First-principles data

Task: estimate the r2SCAN+rVV10 with HSE06 band edges result for Bi2GeO5 (110) (Cmc21)/TlCl (100) (Pm-3m), coincidence cell 2.
Answer: valence band lineup (Bi2GeO5 measured from TlCl) -1.04 eV and conduction band lineup (Bi2GeO5 measured from TlCl) 0.228 eV

Task: estimate the HSE06 hybrid DFT result for O8PtTe2 (space group C2/m, No. 12).
Answer: computed Eg (direct) 3.110 eV

Q: What does DFT (PBEsol) give for BiPu4Sb3 (space group Pm-3m, No. 221)?
A: The cell volume per atom is 30 Å³/atom.

Q: What does r2SCAN+rVV10 give for AgScTe2 (space group P-421m, No. 113)?
A: The bulk modulus divided by modulus of rigidity is 2.22, the longitudinal acoustic velocity is 3.69 km s⁻¹, the transverse wave speed cT is 1.96 km s⁻¹, the average speed of sound is 2.19 km s⁻¹, the Debye temperature is 219 K and the minimum lattice thermal conductivity is 0.48 W/(m K).

Task: estimate the r2SCAN shifted to the HSE06 gap result for CdCl6LiSc (space group P-31c, No. 163).
Answer: direct optical absorption onset E_onset at 1 μm⁻¹ 5.24 eV, computed excess of the optical onset over the energy gap 0.03 eV, direct optical absorption onset E_onset at 10 μm⁻¹ 5.34 eV, absorption coefficient at 589 nm from direct transitions 0.00 per μm and photovoltaic efficiency limit of a 0.5 μm film from direct optical transitions 0.0 %

Q: What does DFT (PBEsol) give for Al3Au6Nb2Ta (space group Cmmm, No. 65)?
A: The lowest zone-center optical phonon frequency (negative if imaginary) is 64.75 cm^-1.

Q: What does r2SCAN meta-GGA give for Se2Zr (space group P21/m, No. 11)?
A: The main component Vzz of the EFG tensor at Zr is -5.17 ×10²¹ V/m², the quadrupole asymmetry parameter for zirconium is 0.33, the absolute value of the nuclear quadrupole coupling constant of zirconium is 22.0 MHz and the highest pure quadrupole resonance frequency of zirconium is 6.46 MHz.

Task: estimate the r2SCAN meta-GGA result for CGe3Si2Sn2 (space group Cmm2, No. 35) (applied [001]–[010] shear of +4.5%).
Answer: average nearest-neighbor distance 2.228 Å, minimum first-shell distance around Sn 2.289 Å and distance from Sn to its farthest first-shell neighbor 2.604 Å